Calculated properties

Task: estimate the DFT (LDA) result for Rh5PtNi4 (P3m1) (remark: another spin order may be lower).
Answer: magnetic moment per formula unit 3.27 μB

Task: estimate the r2SCAN+rVV10 result for Mn6GeSn (Pm-3) (remark: another spin order may be lower).
Answer: magnetic moment 22.45 μB/formula unit